DFT results

ZnCN2 (zinc cyanamide) in I-42d, tetragonal, S-on-N substitution, atomic chemical potentials pinned by the products of host decomposition
functional: r2SCAN with HSE06 band edges
remark: further charges may be stable
charge-state +1 formation energy (E_F at the VB maximum): 0.84 eV
charge-state 0 formation energy (E_F at the VB maximum): 3.67 eV
charge-state -1 formation energy (E_F at the VB maximum): 6.37 eV

LaHf4Se8 in R-3m, rhombohedral
functional: r2SCAN+rVV10
width of the hyperbolic frequency range: 0.81 eV
average interband ε₂ between 800 and 2500 nm: 3.3